Calculated properties

When orthorhombic Lu2GaSi in No. 38 is calculated with DFT (r2SCAN), the formation energy is -0.8 eV per atom.

We ran DFT (r2SCAN) on tetragonal Mg4TeSe2S in No. 121 and found that its formation energy is -1.4 eV per atom.